Calculated properties

At the r²SCAN shifted to the HSE06 gap level, Rb2TeF7 (C2/c) shows a refractive index at long wavelengths of 1.59, an electronic permittivity of 2.52, a refractive index at 589 nm of 1.46, a birefringence at long wavelengths of 0.036, a birefringence at 589 nm of 0.146 and an onset of direct absorption at 1 per μm of 1.70 eV.

According to r²SCAN+rVV10 shifted to the HSE06 gap, Ca2SiSe4 (P21/m) has a refractive index at long wavelengths of 2.40, an electronic permittivity of 5.76, a refractive index at 589 nm of 2.53, a birefringence at long wavelengths of 0.048, a birefringence at 589 nm of 0.046 and a Abbe number of 14.

According to r²SCAN shifted to the HSE06 gap, Tl3ReClF6 (P4/mbm) has a refractive index at long wavelengths of 1.82, an electronic permittivity of 3.31, a refractive index at 589 nm of 1.85, a birefringence at long wavelengths of 0.021, a birefringence at 589 nm of 0.024 and a Abbe number of 33.

At the r²SCAN+rVV10 shifted to the HSE06 gap level, Na3PrCl6 (R3) shows a refractive index at long wavelengths of 1.65, an electronic permittivity of 2.73, a refractive index at 589 nm of 1.67, a birefringence at long wavelengths of 0.007, a birefringence at 589 nm of 0.008 and a Abbe number of 41.

At the r²SCAN shifted to the HSE06 gap level, Rb2CuV2O4(PO4)2 (P21/c) shows a refractive index at long wavelengths of 1.76, an electronic permittivity of 3.10, a refractive index at 589 nm of 1.79, a birefringence at long wavelengths of 0.122, a birefringence at 589 nm of 0.135 and a Abbe number of 35.

According to r²SCAN+rVV10 shifted to the HSE06 gap, KAgCl4 (C2/c) has a refractive index at long wavelengths of 2.24, an electronic permittivity of 5.02, a refractive index at 589 nm of 3.19, a birefringence at long wavelengths of 0.192, a birefringence at 589 nm of 0.769 and an onset of direct absorption at 1 per μm of 2.16 eV.

At the r²SCAN shifted to the HSE06 gap level, Li3SrOsN3 (R-3) shows a refractive index at long wavelengths of 3.20, an electronic permittivity of 10.3, a refractive index at 589 nm of 2.74, a birefringence at long wavelengths of 0.327, a birefringence at 589 nm of 0.333 and an onset of direct absorption at 1 per μm of 0.97 eV.

According to r²SCAN+U+rVV10 shifted to the HSE06 gap, RbMnAuCl6 (C2) has a refractive index at long wavelengths of 1.88, an electronic permittivity of 3.53, a refractive index at 589 nm of 2.11, a birefringence at long wavelengths of 0.389, a birefringence at 589 nm of 0.752 and an onset of direct absorption at 1 per μm of 2.07 eV.

According to r²SCAN shifted to the HSE06 gap, Ag2FeGeS4 (I-4) has a refractive index at long wavelengths of 2.53, an electronic permittivity of 6.38, a refractive index at 589 nm of 2.82, a birefringence at long wavelengths of 0.038, a birefringence at 589 nm of 0.131 and an onset of direct absorption at 1 per μm of 2.20 eV.

According to r²SCAN+rVV10 shifted to the HSE06 gap, Rb2LiLuBr6 (Fm-3m) has a refractive index at long wavelengths of 1.79, an electronic permittivity of 3.21, a refractive index at 589 nm of 1.83, a Abbe number of 33, an onset of direct absorption at 1 per μm of 5.73 eV and a calculated onset above band gap of 0.17 eV.

At the r²SCAN shifted to the HSE06 gap level, KEuO2 (P63/mmc) shows a refractive index at long wavelengths of 1.82, an electronic permittivity of 3.30, a refractive index at 589 nm of 1.86, a birefringence at long wavelengths of 0.128, a birefringence at 589 nm of 0.152 and a Abbe number of 27.

At the r²SCAN shifted to the HSE06 gap level, Na2TlYF8 (Pmmm) shows a refractive index at long wavelengths of 1.54, an electronic permittivity of 2.36, a refractive index at 589 nm of 1.55, a birefringence at long wavelengths of 0.021, a birefringence at 589 nm of 0.022 and a Abbe number of 49.